Simulation summary

| formula | symmetry | case | functional | remark | result |
|---|---|---|---|---|---|
| L1₁-ordered CuPt | - | -1.5% [11$\bar{2}$0] uniaxial strain | MACE-MPA-0 (machine-learned potential) | - | average volume per atom 14 Å³ per atom |
| ZnMg$_{5}$S$_{2}$Se$_{2}$Te$_{2}$ | P1 | - | HSE06 hybrid DFT | - | computed electronic band gap 2.6 eV |
| InSc$_{5}$Ge$_{2}$ | I4/mcm | - | r2SCAN meta-GGA | - | first-neighbor distance r(Sc–Ge) 2.73 Å; first-neighbor distance r(Sc–In) 3.10 Å |
| TaO$_{2}$F (tantalum dioxyfluoride) | Imma | - | r2SCAN meta-GGA | - | strongest infrared line wavenumber 547 1/cm; integrated IR intensity (strongest peak) 2170 km/mol; sum of IR intensities 8124 km/mol; highest LO frequency of the IR-active modes 1081 1/cm |
| NbSb4 | C2/c | - | PET-OMat-S (machine-learned potential) | without LO-TO splitting | highest-frequency Γ mode without LO–TO splitting 208 1/cm |
| BeTl$_{2}$Br$_{4}$ | P2$_{1}$/m | - | r2SCAN+rVV10 shifted to the HSE06 gap | - | b-axis refractive index at 589 nm 2.13; index of refraction at 5° to the a-axis for a wavelength of 589 nm 2.15; n(589 nm) nearly ⊥ ab 2.17 |
| CrNi2Pt | P4/mmm | - | r2SCAN meta-GGA | - | Fermi-level DOS projected onto Cr 3d orbitals (per eV per Cr atom) 0.91; Fermi-level DOS projected onto Ni 3d orbitals (per eV per Ni atom) 0.90; Fermi-level DOS projected onto Pt 5d orbitals (per eV per Pt atom) 0.46 |
| ZnTiO3 | I4/mcm | - | DFT (PBEsol) | - | electron effective mass 0.30 mₑ |
| TeSe$_{2}$ | P1 | - | r2SCAN+rVV10 and r2SCAN | signs depend on the cell's orientation | piezoelectric charge coefficient d21 5.3 pC/N; piezoelectric charge coefficient d22 1.5 pC/N; piezoelectric charge coefficient d23 -8.2 pC/N; piezoelectric charge coefficient d24 0.1 pC/N; piezoelectric charge coefficient d25 6.5 pC/N; piezoelectric charge coefficient d26 4.7 pC/N |
| GaK$_{2}$RbSb$_{2}$ | Ibam | - | r2SCAN+rVV10 | - | energy above the hull (EAH) 29 meV per atom; atomisation energy per atom 2.40 eV per atom; volumetric mass density 3.42 g/cm3; spin-orbit-corrected formation energy per atom -0.517 eV per atom |
| InHf$_{4}$GeC$_{2}$ | P$\bar{6}$m2 | - | r2SCAN meta-GGA | - | unscreened Drude plasma energy 4.20 eV; smallest principal value of unscreened ħω_p 2.89 eV; energy of the lowest plasmon mode 16.04 eV; localized surface plasmon resonance quality factor −ε$_{1}$/ε$_{2}$ at 633 nm 0.04; solar absorptance of an opaque sample 46 %; luminous transmittance of a 10 nm thick film 28 % |
| MgGe$_{3}$O$_{4}$ | I4mm | - | rVV10 | - | average volume per atom 15 Å³ per atom |